Calculated properties

Formula, Symmetry, Functional, Result
tetragonal Sc5MgZn4, P4/mmm, r²SCAN, colour CIELAB (L*) 77; colour CIELAB (a*) 0.00; colour CIELAB (b*) 5; colour CIELAB (C*) 5
cubic CuZnGa, F-43m, r²SCAN, interband ε2 (3 eV) 13; interband ε2 (5 eV) 3.5